## Sr4As2O [P21/m, #11]
r2SCAN+rVV10 results
hole mass 4° off the c-axis: 0.21 mₑ
hole mass along the b-axis: 1.8 mₑ
m_h* (4° from a*): 6.5 mₑ

## NaTlBa2Br6 [R3, #146]
r2SCAN+rVV10 results
valence-band hole effective mass within the ab plane: 14 mₑ
hole eff. mass (c direction): 5.0 mₑ

## U2PuO6 [Immm]
r2SCAN+U results
hole mass along the b-axis: 3.2 mₑ
hole eff. mass (c direction): 6.0 mₑ
m*_h,a: 9.9 mₑ

## C8H9N5O2S [P-1]
r2SCAN+rVV10 results
hole mass along an axis tilted 14° from [110]: 2.2 mₑ
hole mass along an axis tilted 11° from [01−1]: 13 mₑ
hole mass along an axis tilted 13° from [1−1−1]: 33 mₑ

## NH4Au(SCN)2 [C2/c, #15]
r2SCAN+rVV10 results
hole mass along the b-axis: 0.25 mₑ
hole mass along an axis tilted 15° from [10−1]: 2.2 mₑ
hole mass along an axis tilted 4° from [101]: 4.2 mₑ

## Li3InBr6 [C2/c, #15]
r2SCAN+rVV10 results
hole mass 10° off the c-axis: 1.2 mₑ
hole mass along the b-axis: 2.8 mₑ
m_h* (10° from a*): 3.4 mₑ

## RaAcAgS3 [C2/m, #12]
r2SCAN+rVV10 results
hole mass along the b-axis: 0.62 mₑ
hole eff. mass (c direction): 0.87 mₑ
hole effective mass perpendicular to the bc plane: 10 mₑ

## BiIrF8 [P21/m, #11]
r2SCAN+rVV10 results
hole effective mass at 5° from the a axis: 5.2 mₑ

## SrAsS3 [P1]
r2SCAN+rVV10 results
hole effective mass at 22° from the a axis: 2.0 mₑ
hole mass along an axis tilted 23° from [1−11]: 4.0 mₑ
hole mass along an axis tilted 12° from [1−1−1]: 7.3 mₑ

## Zn2MnNpO6 [R-3]
r2SCAN+U results
valence-band hole effective mass within the ab plane: 1.6 mₑ
hole eff. mass (c direction): 0.93 mₑ

## BaPdO3 [P63cm, #185]
DFT-r2SCAN results
valence-band hole effective mass within the ab plane: 11 mₑ
hole eff. mass (c direction): 1.8 mₑ

## K3GeSe3 [C2/m, #12]
r2SCAN+rVV10 results
hole eff. mass (7° from ab-plane normal): 0.64 mₑ
hole mass along the b-axis: 1.5 mₑ
hole effective mass at 7° from the a axis: 7.7 mₑ

## C14H10ClN3Pt [C2/c]
r2SCAN+rVV10 results
hole mass along the b-axis: 6.6 mₑ
hole mass along an axis tilted 14° from [10−1]: 7.3 mₑ
hole eff. mass (20° from ab-plane normal): 12 mₑ

## BaSr3Ca2Mo2O12 [R3m, #160]
DFT-r2SCAN results
valence-band hole effective mass within the ab plane: 2.4 mₑ
hole eff. mass (c direction): 2.7 mₑ

## CrC3N3H6S6 [R-3, #148]
r2SCAN+rVV10 results
valence-band hole effective mass within the ab plane: 2.9 mₑ
hole eff. mass (c direction): 7.0 mₑ

## Tl2Mg(SeO3)2 [R-3m, #166]
DFT-r2SCAN results
valence-band hole effective mass within the ab plane: 2.0 mₑ
hole eff. mass (c direction): 0.92 mₑ